formula  symmetry  functional  remark  result
Sc4AsS3  R-3m, rhombohedral  DFT (r2SCAN)  -  unit cell volume (hexagonal axes, Z = 3) 441.1 Å³; volume per atom 18.38 Å³
IrTa3O9  P6_322, hexagonal  DFT (r2SCAN)  -  unit cell volume 329.2 Å³; number of formula units Z 2; volume per atom 12.66 Å³
La4Te3S  R-3m, rhombohedral  DFT (LDA)  -  unit cell volume (hexagonal axes, 24 atoms) 714.2 Å³; volume per atom 29.76 Å³
CuAgIn4As2Te4  C222, orthorhombic  vdW-DF3-opt2  -  unit cell volume 747.5 Å³; number of atoms in the cell 24; volume per atom 31.15 Å³
SiAsS  P-1  r2SCAN+rVV10  -  unit cell volume (6 atoms) 139.4 Å³
SiC  Pm, monoclinic  GFN1-xTB (tight binding)  -  unit cell volume 188.1 Å³; number of atoms in the cell 16
TaMo3  R-3m, rhombohedral  DFT (PBEsol)  -  unit cell volume (hexagonal axes, Z = 3) 190.2 Å³; volume per atom 15.85 Å³
Ru4HfZrSi4  P4/mmm, tetragonal  WC  -  unit cell volume (10 atoms) 153.2 Å³
Cs2MgMnAg2S4  C222  hybrid DFT (HSE06)  -  unit cell volume 560.7 Å³; number of atoms in the cell 20
ZnWN2  P6_3/mmc, hexagonal  GAM  -  unit cell volume (Z = 2) 81.02 Å³
LiInSe2  R-3m, rhombohedral  DFT (PBEsol)  -  unit cell volume (hexagonal axes) 253.3 Å³; number of atoms in the cell 12; volume per atom 21.10 Å³
orthorhombic ZnSiN2  Pna2_1, orthorhombic  DFT (PBE)  -  unit cell volume (Z = 4) 169.1 Å³; volume per atom 10.57 Å³
Th3P4-type Th3As4  -  hybrid DFT (HSE06)  -  unit cell volume (Z = 4) 695.2 Å³; volume per atom 24.83 Å³
PbV3Ge4  Amm2, orthorhombic  DFT (PBE)  -  unit cell volume (Z = 2) 283.5 Å³; volume per atom 17.72 Å³
LiAg3Au3  P6_3/m, hexagonal  DFT (r2SCAN)  -  unit cell volume (14 atoms) 237.6 Å³
Zr2CAs  R3m, rhombohedral  mBEEF  -  unit cell volume (hexagonal axes) 195.1 Å³; number of formula units Z 3
Ba2ZnGe  R3m, rhombohedral  DFT (r2SCAN)  -  unit cell volume (hexagonal axes) 458.9 Å³; number of formula units Z 3
Ni3Al  Fm-3m  DFT (LDA)  -  unit cell volume 170.3 Å³; number of atoms in the cell 16
Cu3AgBr4Cl4  C2/m  HSE06+D3(BJ)  doubtful  unit cell volume (Z = 2) 570.4 Å³
LaNi3CuZn  P2/m, monoclinic  DFT (r2SCAN)  -  unit cell volume 88.62 Å³; number of atoms in the cell 6
Cu2InSn  Pmc2_1, orthorhombic  DFT (PBEsol)  -  unit cell volume 139.3 Å³; number of formula units Z 2
KMoOsO6  P-31m  DFT (PBEsol)  doubtful  unit cell volume (Z = 2) 276.8 Å³
C8H5ClP4  P-1  PET-OMat-S+D3(BJ) (machine-learned potential)  -  unit cell volume (Z = 2) 451.2 Å³; volume per atom 12.53 Å³
KAu  Pm-3m  DFT (PBE)  -  unit cell volume 64.82 Å³; number of atoms in the cell 2
Cs3Pt2Ge2Cl  Cmcm  r2SCAN+rVV10  -  unit cell volume (Z = 4) 1122 Å³
SrCaAuO2Cl  P2/m, monoclinic  SevenNet-l3i5 (machine-learned potential)  -  unit cell volume (12 atoms) 252.7 Å³
Ga2NAs  R3m, rhombohedral  DFT (PBE)  -  unit cell volume (hexagonal axes) 209.1 Å³; number of formula units Z 3; volume per atom 17.43 Å³
AgBiTe2  R3m, rhombohedral  r2SCAN+rVV10  -  unit cell volume (hexagonal axes, 48 atoms) 1519 Å³; volume per atom 31.64 Å³
HfRu2Si2  I4/mmm, tetragonal  DFT (PBEsol)  -  unit cell volume (10 atoms) 151.7 Å³; volume per atom 15.17 Å³
Sb3AsSeS2  Cm  rev-vdW-DF2  doubtful: two programs disagree under rev-vdW-DF2  unit cell volume 388.7 Å³; number of atoms in the cell 14
Co5Ni3Pt2  Amm2, orthorhombic  DFT (r2SCAN)  -  unit cell volume 235.4 Å³; number of atoms in the cell 20
TiSn2TaSe8  P2/m, monoclinic  rev-vdW-DF2  -  unit cell volume 295.0 Å³; number of atoms in the cell 12; volume per atom 24.59 Å³